Task: estimate the DFT-r2SCAN result for the (100) orthorhombic SRO surface.
Answer: surface energy γ 1.3 J/m²